Computed values

Crystal  Symmetry  Theory  Result
Cs3Ho2Br9  R-3c, #167  r2SCAN+rVV10  Cs-projected mean phonon frequency 46 1/cm; Ho-projected mean phonon frequency 110 1/cm; Br-projected mean phonon frequency 96 1/cm
ordered Ba0.25Sr0.75BiO3  P1, #1  HSE06 with spin–orbit coupling  intrinsic S(600 K) along the σ_max axis -231 μV K⁻¹; intrinsic S(900 K) along the σ_max axis -194 μV K⁻¹; intrinsic S at T = 600 K along the principal axis with the second-largest σ -263 μV K⁻¹; intrinsic S at T = 900 K along the principal axis with the second-largest σ -168 μV K⁻¹; thermoelectric power of the undoped crystal along its least conducting principal axis at 600 K -559 μV K⁻¹; thermoelectric power of the undoped crystal along its least conducting principal axis at 900 K -320 μV K⁻¹